DFT results

1. C8H18N2Te4 (space group C2/m): HSE06+D3(BJ) average volume per atom 13.5 Å^3/atom